First-principles data

When AgNbO3 [Pm-3m] is calculated with r2SCAN shifted to the HSE06 gap, the onset of direct absorption at 10 per μm is 3.26 eV, the direct absorption at 589 nm is 0.00 per μm and the efficiency of an ideal solar cell 0.5 μm thick by direct absorption is 3.8 %. When Ca6MnO8 [No. 225] is calculated with r2SCAN+U shifted to the HSE06 gap, the onset of direct absorption at 10 per μm is 4.29 eV, the direct absorption at 589 nm is 0.00 per μm and the efficiency of an ideal solar cell 0.5 μm thick by direct absorption is 0.0 %. When CsCl-type cesium fluoride [No. 221] is calculated with r2SCAN shifted to the HSE06 gap, the onset of direct absorption at 10 per μm is 8.45 eV, the direct absorption at 589 nm is 0.00 per μm and the efficiency of an ideal solar cell 0.5 μm thick by direct absorption is 0.0 %. We ran r2SCAN shifted to the HSE06 gap+SOC on Cs2PdAt2Cl4 [No. 139] and found that its onset of direct absorption at 10 per μm is 1.64 eV and its efficiency of an ideal solar cell 0.5 μm thick by direct absorption is 21.6 %.